formula & symmetry & method & ω$_{LO}$,max [cm^-1] \\
\hline
Ga3Al2P3S3 & Pmm2 & r²SCAN & 552 \\
Cu$_{2}$S$_{2}$Se$_{2}$SiZn & Fmm2, no. 42 & r²SCAN & 483 \\